First-principles data

Li2HfTiRh2Pb2 in P-4m2 by LAK → unit cell volume 138.3 Å³, number of atoms in the cell 8, volume per atom 17.29 Å³
Sb4S5Te in C2/m, monoclinic by r2SCAN+SOC → unit cell volume 696.2 Å³, number of formula units Z 2
Pd2Si3 in P6_3/mmc, hexagonal by LDA → volume of the unit cell 153.6 Å³, number of formula units Z 2, volume per atom 15.36 Å³
ordered MoAs0.5P0.5 in Pmc2_1, orthorhombic by HSE06 → unit cell volume 120.4 Å³, number of atoms in the cell 8
NiCuAl2 in Imm2 by PET-OMat-S (machine-learned potential) → unit cell volume 103.9 Å³, number of atoms in the cell 8
PbCaZr2O6 in P4/mmm by r²SCAN → unit cell volume (10 atoms) 141.3 Å³
Ga4PAsSb2 in P1, triclinic by PET-OMat-S (machine-learned potential) → unit-cell volume (16 atoms) 416.1 Å³
NiPtSi2 in Pmc2_1, orthorhombic by PET-OMat-S (machine-learned potential) → cell volume V 109.6 Å³, number of formula units Z 2